## La<sub>2</sub>Ir<sub>4</sub>ZnP<sub>3</sub> (No. 115)
r²SCAN results
DOS at E<sub>F</sub>: 0.41 per eV per atom

## Rh5Ga2Si (Pbam)
r²SCAN results
DOS at E<sub>F</sub>: 0.42 per eV per atom

## Ag<sub>2</sub>BrF<sub>2</sub> (No. 71)
r²SCAN results
DOS at E<sub>F</sub>: 0.49 per eV per atom

## Zr<sub>5</sub>TaRh<sub>6</sub> (No. 12)
r²SCAN results
DOS at E<sub>F</sub>: 0.45 per eV per atom

## Fe<sub>2</sub>RhSi (No. 99)
r²SCAN results
DOS at E<sub>F</sub>: 0.31 per eV per atom

## titanium sesquisulfide (No. 148)
r²SCAN results
DOS at E<sub>F</sub>: 0.58 per eV per atom

## Ag4Te3S8 (R-3m)
r²SCAN results
DOS at E<sub>F</sub>: 0.13 per eV per atom

## CaLa<sub>5</sub>Mg<sub>6</sub> (No. 65)
r²SCAN results
DOS at E<sub>F</sub>: 1.00 per eV per atom